Calculations on ZnMgSeS [P3m1, no. 156] with DFT (r2SCAN) yield a volume of 22.8 Å³/atom. Calculations on Co at the Mg position in antiperovskite BiMg3N with r²SCAN with HSE06 band edges yield an emission width at 300 K (hole capture at charge -1) of 0.31 eV. With r²SCAN with HSE06 band edges, we obtain for a Si-on-Ta antisite defect in Ta6Sr3Si4O26 [P-62m, no. 189] (remark: further charges may be stable) a zero phonon line (electron capture at charge 0) of 3.10 eV, a relaxation energy (electron capture at charge 0) of 1.65 eV, a mean phonon energy (electron capture at charge 0) of 61 meV, a lower bound on the Huang Rhys factor (electron capture at charge 0) of 27.1, a classical barrier to nonradiative capture (electron capture at charge 0) of 0.32 eV and an emission peak if radiative (electron capture at charge 0) of 1.45 eV. With r²SCAN+rVV10, we obtain for AgGaGeSe4 [I-4] (at 300 K) a frequency below which heat is carried (50%) of 26 cm-1 and a frequency below which heat is carried (90%) of 66 cm-1.